| compound | symmetry | case | theory | largest host-atom relaxation distance [angstrom] |
|---|---|---|---|---|
| Y8Sn5Bi | I-4 | neutral H interstitial, 28-atom cell | DFT-r2SCAN | 0.202 |
| Ca2MnPd7P3 | I-4m2, No. 119 | neutral P_i defect, supercell size: 26 atoms | DFT-PBEsol | 0.199 |
| Au7Bi | Fm-3m, No. 225 | neutral H_i defect, supercell size: 32 atoms | DFT-r2SCAN | 0.153 |
| La3Cu4P4 | Immm | neutral C interstitial, 33-atom cell | DFT-r2SCAN | 0.126 |
| VHf3TaS10 | P3m1, No. 156 | neutral Hf_i defect, supercell size: 45 atoms | r2SCAN+D3(BJ) | 0.217 |